Calculated properties

## orthorhombic CaAgZn₂ in No. 63
r2SCAN meta-GGA results
incompressibility: 60 GPa

## rhombohedral Rb₂Er(SeO₃)F₃ in No. 160
r2SCAN+rVV10 results
incompressibility: 47 GPa